Computed values

## Ce₃Co₃As₄ in I4̄3d
DFT-PBE results
net spin moment: 0.19 μB per atom

## BaSiN₂ in P4₁2₁2
DFT-r2SCAN results
net spin moment: 0.00 μB per atom